PET-OMAD-S (machine-learned potential) predicts that ScCuSSe [C2/m, No. 12] has a unit-cell volume (Z = 4) of 301.8 Å³ and a volume per atom of 18.87 Å³.
DFT-LDA predicts that the Co-Ni-Al compound Co$_{3}$NiAl$_{4}$ [Im$\bar{3}$m, No. 229] (remark: doubtful) has a volume of the conventional unit cell of 177.5 Å³ and a number of formula units Z of 2.
r²SCAN predicts that YNi3ZnB [P6/mmm] has a unit cell volume of 152.5 Å³ and a number of formula units Z of 2.
GGA-PBEsol predicts that AgIn3 [Pmmn] has a cell volume of 183.2 Å³, a number of formula units Z of 2 and a volume per atom of 22.90 Å³.
r²SCAN gives FeSb3O7 [C2221] a cell volume V of 558.4 Å³ and a number of atoms in the cell of 44.
GGA-PBE predicts that WPt [Pmma] has a conventional cell volume (4 atoms) of 62.07 Å³ and a volume per atom of 15.52 Å³.
GGA-PBEsol gives ordered Al$_{1.25}$Ga$_{0.75}$NAs [Cm, No. 8] a unit cell volume (32 atoms) of 527.6 Å³.
PW91 gives ordered Zn$_{0.5}$Hg$_{0.5}$S [Pmn2$_{1}$, No. 31] a unit cell volume (8 atoms) of 188.5 Å³.
r²SCAN predicts that BaPbScTiO$_{6}$ [F$\bar{4}$3m, No. 216] has a cell volume of 532.8 Å³, a number of formula units Z of 4 and a volume per atom of 13.32 Å³.
r2SCAN+rVV10 predicts that C7H8N2S [P21/c] has a volume of the conventional unit cell of 709.2 Å³, a number of formula units Z of 4 and a volume per atom of 9.850 Å³.
r²SCAN gives potassium zirconium oxide (KZr$_{4}$O$_{3}$) [R$\bar{3}$m, No. 166] a cell volume (hexagonal axes, 24 atoms) of 391.7 Å³.
GGA-PBEsol predicts that Ga2AlAs3 [P3m1] has a unit cell volume of 273.1 Å³, a number of formula units Z of 2 and a volume per atom of 22.76 Å³.
GGA-PBEsol predicts that Au3SnSb [P2/m] has a volume of the unit cell of 226.3 Å³ and a number of atoms in the cell of 10.
PET-OMat-S (machine-learned potential) predicts that iron palladium aluminum boride (Fe$_{2}$PdAl$_{2}$B$_{2}$) [Cmmm, No. 65] has a unit-cell volume of 148.2 Å³ and a number of formula units Z of 2.
MACE-MPA-0 (machine-learned potential) gives Nb$_{4}$InB$_{2}$P [P$\bar{6}$m2, No. 187] a conventional cell volume (Z = 1) of 121.8 Å³.
r²SCAN gives tin difluoride (SnF$_{2}$) [P4$_{2}$/mnm, No. 136] a volume of the conventional unit cell of 114.1 Å³ and a number of formula units Z of 2.